Calculated properties

According to DFT (LDA), wurtzite BP has a volume of the conventional unit cell (4 atoms) of 45.36 Å³ and a volume per atom of 11.34 Å³. At the DFT-HSE06 level, Ta2RhCu in P4/mmm, tetragonal shows a cell volume (4 atoms) of 61.19 Å³. According to HSE06+D3(BJ), TaS2 in Fmm2, orthorhombic has a unit-cell volume of 220.9 Å³ and a number of formula units Z of 4. At the r²SCAN+SOC level, Ca4PNBr2 in P2/m shows a volume of the unit cell (8 atoms) of 190.0 Å³. At the GFN1-xTB (tight binding) level, Ga4SbAs3 in P-43m shows a cell volume V (8 atoms) of 202.6 Å³. According to CHGNet 0.3.0 (machine-learned potential), CoNi5 in P4/mmm has a cell volume (6 atoms) of 64.64 Å³ and a volume per atom of 10.77 Å³. According to vdW-DF-cx, ZnSiN2 in P-6m2, hexagonal has a unit cell volume of 46.09 Å³ and a number of atoms in the cell of 4. According to PET-OMAD-S (machine-learned potential), Ga4Al2As3Bi3 in P3m1, trigonal has a cell volume (12 atoms) of 324.5 Å³ and a volume per atom of 27.04 Å³. At the DFT-r2SCAN level, Zr4PbC2Se in P-6m2 shows a conventional cell volume (Z = 1) of 140.9 Å³ and a volume per atom of 17.61 Å³. According to DFT-r2SCAN, LaPd2In2 in P21/m has a volume of the conventional unit cell of 229.7 Å³ and a number of formula units Z of 2. According to MACE-MPA-0 (machine-learned potential), MgIr2N6 in Cmmm, orthorhombic has a cell volume (36 atoms) of 413.7 Å³. According to DFT-r2SCAN, MgRuTeO6 in P42nm has a volume of the conventional unit cell (18 atoms) of 194.9 Å³ and a volume per atom of 10.83 Å³.